DFT results

Calculations on W3MoS8 (P-6m2) with r²SCAN+rVV10 yield an elastic compliance sum S11 + S12 at 0 K of 3.30 1/TPa, a S13 at 0 K of -0.68 1/TPa and a S33 at 0 K of 21.5 1/TPa.